Calculated properties

| Formula | Symmetry | Functional | Remark | Result |
|---|---|---|---|---|
| Ca2ZnWO6 | I4/m, no. 87 | DFT (r2SCAN) | - | volume of the conventional unit cell 234.2 Å³; number of atoms in the cell 20; volume per atom 11.71 Å³ |
| NiCu3Al | R3m, no. 160 | DFT-PBEsol | - | cell volume (hexagonal axes, 15 atoms) 177.0 Å³ |
| MnFe | P4/mmm, no. 123 | DFT-PBE | doubtful | volume of the unit cell 21.11 Å³; number of atoms in the cell 2 |
| BaCdH2O2F2 | Pm, no. 6 | DFT (r2SCAN) | - | volume of the conventional unit cell (8 atoms) 114.0 Å³ |
| Ga2AlP3 | P3m1 | PW91 | - | unit cell volume (6 atoms) 126.7 Å³ |
| CsCuZrSe3 | Cmcm | DFT-PBE | - | conventional cell volume 660.5 Å³; number of atoms in the cell 24; volume per atom 27.52 Å³ |
| Cs2PdBr3Cl | Amm2, no. 38 | PET-MAD-S 1.6+D3(BJ) (machine-learned potential) | - | unit cell volume (14 atoms) 554.9 Å³ |
| Cu27Se20 | P-4, no. 81 | r2SCAN+rVV10 | - | cell volume 852.6 Å³; number of atoms in the cell 47 |
| Ir2PtNi | P4/mmm, no. 123 | r2SCAN+rVV10 | - | unit cell volume (4 atoms) 53.66 Å³ |
| LuV4Cu3O12 | Im-3 | SevenNet-0 (machine-learned potential) | - | unit cell volume (Z = 2) 404.1 Å³ |
| V2H(PO4) | I41/amd, no. 141 | r2SCAN+rVV10 | - | cell volume (32 atoms) 351.0 Å³; volume per atom 10.97 Å³ |
| RbBaCuC4 | R3m, no. 160 | hybrid DFT (HSE06) | - | volume of the conventional unit cell (hexagonal axes, Z = 3) 629.6 Å³; volume per atom 29.98 Å³ |
| VMoRu6 | Amm2, no. 38 | DFT (r2SCAN) | - | cell volume (Z = 2) 219.5 Å³ |
| KPbNbTcO6 | F-43m, no. 216 | hybrid DFT (HSE06) | - | cell volume 503.2 Å³; number of atoms in the cell 40; volume per atom 12.58 Å³ |
| SnVTe4 | P-6m2, no. 187 | optB86b-vdW | - | unit-cell volume 168.7 Å³; number of formula units Z 1; volume per atom 28.11 Å³ |
| indium monosulfide | Fm-3m, no. 225 | PET-MAD-S 1.6 (machine-learned potential) | - | cell volume (Z = 4) 179.2 Å³ |
| CsNaPH | P3m1 | hybrid DFT (HSE06) | - | unit-cell volume 110.8 Å³; number of atoms in the cell 4 |
| YFe2Al | R-3m, no. 166 | DFT (r2SCAN) | - | conventional cell volume (hexagonal axes) 594.0 Å³; number of formula units Z 9 |
| Mo3Ag | Pm-3m, no. 221 | DFT (LDA) | - | unit-cell volume 60.23 Å³; number of atoms in the cell 4; volume per atom 15.06 Å³ |
| CsGaAlAsTe2 | P2221, no. 17 | HSE06+D3 | - | conventional cell volume 359.3 Å³; number of formula units Z 2 |
| Au5Ni | P4/mmm, no. 123 | DFT (LDA) | - | conventional cell volume 93.16 Å³; number of formula units Z 1 |
| TiAlGe | Cmcm, no. 63 | DFT (r2SCAN) | - | cell volume 188.4 Å³; number of atoms in the cell 12 |
| KSc(SO4)2 | P-3, no. 147 | DFT (r2SCAN) | - | unit-cell volume (12 atoms) 172.1 Å³ |
| Co8(AsPO7)(P2O7)3 | P1, no. 1 | r2SCAN+U | - | unit cell volume 483.1 Å³; number of formula units Z 1 |